PdPo in P63/mmc by r²SCAN, at 300 K with vibrations -> r2SCAN volume at 300 K including vibrational effects 23.80 A^3/atom